Computed values

DFT (r2SCAN) run on GaHf3N2(10-10) surface (P63/mmc) (remark: on (10−10), next to Ga and Hf, at a higher saddle than the lowest, with the bond at 1.60 Å) finished: r2SCAN saddle-point energy for N2 dissociation = 0.72 eV